LDA run on BaSiCl5F (I4mm, tetragonal) finished: cell volume V (Z = 2) = 488.9 Å³, volume per atom = 30.55 Å³
N12 run on URhGa (P-62m) finished: unit cell volume = 163.6 Å³, number of formula units Z = 3, volume per atom = 18.18 Å³
GGA-PBEsol run on Hg2Al3 (P-3m1) finished: unit cell volume (5 atoms) = 104.2 Å³
r²SCAN run on Mn3Pt4Al (I4/mmm) finished: cell volume V (Z = 2) = 234.4 Å³
GGA-PBEsol run on Zr3Nb3C4 (P3m1) finished: volume of the conventional unit cell = 140.9 Å³, number of formula units Z = 1
GGA-PBE run on KScHf2O6 (P4/mmm, tetragonal) finished: volume of the conventional unit cell = 134.7 Å³, number of formula units Z = 1
GGA-PBEsol run on Co3ZnAl2 (P4/mmm, tetragonal) finished: unit cell volume = 67.50 Å³, number of formula units Z = 1
MACE-MPA-0 (machine-learned potential) run on LaLu2In (P4/mmm, tetragonal) finished: volume of the unit cell = 118.2 Å³, number of formula units Z = 1
LDA run on BaCa3Pb8 (R32, rhombohedral) finished: volume of the unit cell (hexagonal axes) = 1262 Å³, number of formula units Z = 3, volume per atom = 35.06 Å³
vdW-DF3-opt2 run on MgCdI4 (R-3m, rhombohedral) finished: unit cell volume (hexagonal axes) = 625.0 Å³, number of formula units Z = 3, volume per atom = 34.72 Å³
r²SCAN+U+rVV10 run on K2NiFeCl6 (P21/c, monoclinic) finished: volume of the unit cell = 451.8 Å³, number of formula units Z = 2
MEAM (force field) run on hcp cobalt (P63/mmc, hexagonal) finished: cell volume V (2 atoms) = 22.10 Å³
PET-OMat-S (machine-learned potential) run on ScNiO3 (Pnma) finished: volume of the conventional unit cell (20 atoms) = 198.2 Å³, volume per atom = 9.912 Å³
HSE run on Ta2Re (I4/mmm, tetragonal) finished: unit-cell volume = 100.4 Å³, number of formula units Z = 2
GGA-PBEsol run on FrTl2Cl3 (I4/mmm) finished: volume of the conventional unit cell (12 atoms) = 431.7 Å³, volume per atom = 35.98 Å³
r²SCAN run on FeThTe3 (Cmcm, orthorhombic) finished: conventional cell volume = 569.4 Å³, number of atoms in the cell = 20
GGA-PBEsol run on Ti4SnN2 (Cmcm, orthorhombic) finished: volume of the conventional unit cell = 363.9 Å³, number of atoms in the cell = 28
r²SCAN+rVV10 run on LuPt3Ge (P4mm, tetragonal) finished: unit cell volume = 91.83 Å³, number of formula units Z = 1
r²SCAN run on Mg4AlSn (P4/mmm) finished: unit-cell volume = 150.2 Å³, number of formula units Z = 1
LAK run on TaCuAl2 (P4/mmm, tetragonal) finished: unit cell volume (4 atoms) = 60.33 Å³
PET-MAD-S 1.6 (machine-learned potential) run on Ti2SiGe3 (Amm2, orthorhombic) finished: conventional cell volume = 184.6 Å³, number of formula units Z = 2
r²SCAN+rVV10 run on Sr4Au7 (P2/m, monoclinic) finished: cell volume V (33 atoms) = 849.8 Å³
r²SCAN run on half-Heusler HfCoSb (F-43m, cubic) finished: cell volume V (12 atoms) = 218.3 Å³
GGA-PBE run on Pb3Ge5 (P3m1) finished: unit cell volume (8 atoms) = 240.6 Å³